Simulation summary

Q: What does r²SCAN+U give for MgMn2MoO6 [#148]?
A: The formation energy from the elements is -2.22 eV per atom.

Q: What does r²SCAN+rVV10 give for Cl3LiSn [#161]?
A: The formation energy from the elements is -1.56 eV per atom.